Simulation summary

Within r2SCAN+rVV10 with HSE06 band edges, a Zr dopant on a La site (ZrLa) in La₂MgZnTe₅ (space group Cmc2₁) (site 4a at 0 0.13 0.38) is found to have a unpaired electrons (charge +1) of 0.00 and a unpaired electrons (charge 0) of 1.